First-principles data

[DFT-r2SCAN] CoNiP (space group P4/nmm): reflectivity for light of wavelength 450 nm = 48 %, reflectivity for light of wavelength 550 nm = 52 %, reflectivity for light of wavelength 633 nm = 55 %, reflectivity for light of wavelength 650 nm = 56 %
[PET-MAD-S 1.6 (machine-learned potential)] monoclinic In4NP2Sb (space group Pm): incompressibility = 66 GPa
[DFT-r2SCAN] rhombohedral Cu3Au4Al7O14 (space group R-3m): shear modulus G = 81 GPa, Young's modulus (Y) = 214 GPa
[DFT-HSE06] SiO2 (space group P3221), Ga migration by the interstitial mechanism, α-quartz, charge +3: ΔEm ([0 0 1] direction) = 0.13 eV
[r2SCAN + spin-orbit coupling] monoclinic IrSbS4 (space group C2/m) (remark: The undoped crystal's own electrons and holes change the coefficient by 10 μV/K or more up to 10¹⁸ per cm³ at 900 K, and the second set's often at heavier doping and lower temperature too. Those values hang on the gap, and on giving electrons and holes the same relaxation time. r2SCAN usually makes a gap too narrow. HSE06 gives these bands a gap of 1.78 eV): intrinsic conductivity normalised by the relaxation time τ at 600 K = 0.00012 ×10¹⁸ per Ω m s, intrinsic conductivity normalised by the relaxation time τ at 900 K = 0.011 ×10¹⁸ per Ω m s
[r2SCAN+rVV10] C14H11O4Rb (space group C2/c): rubidium electric field gradient (Vzz) = -3.54 ×10²¹ V/m², quadrupole asymmetry parameter for rubidium = 0.78, abs(CQ) for Rb = 11.4 MHz, highest NQR transition frequency for Rb = 6.26 MHz
[r2SCAN with HSE06 band edges] hexagonal YZn3N3 (space group P63/mmc), chromium on the zinc site, Wyckoff position 4f (1/3, 2/3, 0.63): zero-phonon line for hole capture in charge state +1 = 0.95 eV, crossing-point barrier for nonradiative multiphonon hole capture by the center in charge state +1 = 0.04 eV
[DFT-PBEsol] triclinic SrAs2Se3S (space group P1), ordering with P1 symmetry, 59% of pairs unlike: relative energy taking the P1 atomic ordering with 54% unlike-species pairs as zero = 22.23 meV per atom